Q: What does r2SCAN+rVV10 give for SnSb₂Te₄ in No. 166?
A: The cell volume V (hexagonal axes) is 686.1 Å³ and the number of atoms in the cell is 21.

Q: What does vdW-DF3-opt2 give for Ge₂Sb₂Te₂Se₃ in No. 156?
A: The cell volume V (Z = 1) is 243.4 Å³.

Q: What does GGA-PBEsol give for Al₆Co₅Pt in No. 65?
A: The cell volume V (Z = 2) is 283.3 Å³.

Task: estimate the GGA-PBEsol result for LaNbO₄ (lanthanum niobate) in No. 13.
Answer: cell volume V (12 atoms) 161.8 Å³